Calculated properties

* rhombohedral AlGeSe (space group R$\bar{3}$m): AMSET (on HSE06's bands) photodiode electron mobility μ$_n$ 145.3 cm2/V·s, μ$_h$ (photodiode) 360.8 cm2/V·s
* orthorhombic CuPbS$_3$Y (space group Pnma): AMSET (on r²SCAN's bands) photodiode electron mobility μ$_n$ 4.6 cm2/V·s, μ$_h$ (photodiode) 3.2 cm2/V·s